Computed values

formula; space group; case; functional; remark; result
MgGaVO₄; #91; -; r2SCAN+U and HSE06; signs depend on the cell's orientation; piezoelectric strain constant d14 0.1 pC/N
Sc₃Pd₂Pt₆Sn₄; #166; (0001) face; r²SCAN; -; E_surf 1.07 J m⁻²
LiY; #147; -; r²SCAN; -; volume 27.5 Å³/atom
UNb₃O₁₀; #70; -; r2SCAN+U; -; "depth of the other spin channel's band edge below the valence band maximum 1.45 eV; CBM offset between the two spin channels 0.01 eV"
TiSSe; I212121; -; r²SCAN; -; directionally averaged hole effective mass (harmonic mean) 0.998 mₑ
YRu2B2; I4/mmm; -; r²SCAN; -; "reflectance at a wavelength of 450 nm 37 %; reflectance at a wavelength of 550 nm 41 %; reflectance at a wavelength of 633 nm 38 %; reflectance at a wavelength of 650 nm 38 %"
TaW3; Fm-3m; -; r²SCAN; -; volume 16.3 Å³/atom
C₁₈H₁₇BrO₂S; #2; -; r2SCAN+rVV10; -; "Vzz at the S nucleus -19.6 ×10²¹ V/m²; η of the EFG at S 0.15; absolute value of the nuclear quadrupole coupling constant of sulfur 32.9 MHz; highest S NQR frequency 16.5 MHz; Vzz at the Br nucleus 72.0 ×10²¹ V/m²; η of the EFG at Br 0.17"
BaAgAuF₆; #5; -; r²SCAN; -; "E above hull 73 meV per atom; energy of cohesion 3.69 eV atom⁻¹; mass per unit volume 5.94 g/cm3; ΔHf (incl. SOC) -2.195 eV atom⁻¹"
ordered Ga₀.₅Al₁.₅O₃; #2; interstitial H atom; r2SCAN with HSE06 band edges; -; "trap level Et − Ev (+1/-1) 4.29 eV; trap depth Ec − Et (+1/-1) 1.48 eV"
cuspidine (Ca₄Si₂O₇F₂); -; S-on-F substitution, 4e (0.43, 0.51, 0.6); r2SCAN with HSE06 band edges; -; "trap level Et − Ev (0/-1) 2.24 eV; trap depth Ec − Et (0/-1) 4.21 eV"
Cu₃CrO₆; #148; -; r²SCAN; -; volume 9.6 Å³/atom